Computed values

When PtAuZn2 (P4/mmm) is calculated with DFT-r2SCAN, the cell volume is 59.72 Å³ and the number of formula units Z is 1.

We ran DFT-PBE on cubic Pb3Ca (Pm-3m, #221) and found that its unit cell volume (4 atoms) is 122.0 Å³.